First-principles data

GGA-PBEsol predicts that Zn2CaH3O3F3 [Cm] has a mean electronic relative permittivity of 2.659 and a long-wavelength refractive index (mean over directions) of 1.631.

r²SCAN gives Cd2ZnBeS2Se2 [Pm] a mean electronic relative permittivity of 5.772 and a long-wavelength refractive index (mean over directions) of 2.402.

GAM gives TiAg4Te4 [I-42m] (remark: doubtful) a mean electronic relative permittivity of 8.516 and a long-wavelength refractive index (mean over directions) of 2.918.

r2SCAN+D4 predicts that RbCsBr2F2 [I4mm] has a mean electronic relative permittivity of 2.736, a long-wavelength refractive index (mean over directions) of 1.654 and a birefringence (extraordinary less ordinary index) of 0.400.